Simulation summary

orthorhombic TlCsP2S6 (space group Pmmn); HSE; calculated energy gap: 2.86 eV
R-3c LaAlO3(10-14) on Fd-3m Si(110); r2SCAN+rVV10 with HSE06 band edges; valence band discontinuity ΔEv (positive if higher in LaAlO3): -4.40 eV; conduction band discontinuity ΔEc (positive if higher in LaAlO3): -0.27 eV [observed: the interface of Si with LaAlO3: valence band offset = 3.2 eV (in size, film, XPS); the interface of Si with LaAlO3 (amorphous): conduction band offset = 1.8 eV (LaAlO3's edge is the higher, derived from valence band offset with 6.2 eV gap)]
rhombohedral YTlSe2 (space group R-3m); r2SCAN+rVV10 and r2SCAN; electron polaron coupling constant α: 2.29; electron polaron binding energy Ep: 48 meV; electron-polaron mass m_pol: 1.4 mₑ; hole–LO-phonon Fröhlich coupling αh: 1.22; binding energy E_pol of a hole polaron: 26 meV; hole effective mass including the polaron correction: 0.34 mₑ
monoclinic CaV2P3O12 (space group C2); r2SCAN+U; EFG Vzz (Ca): -5.28 ×10²¹ V/m²; calcium electric field gradient (EFG) asymmetry parameter: 0.08; Ca NQCC (absolute value): 5.21 MHz; highest pure quadrupole resonance frequency of calcium: 1.11 MHz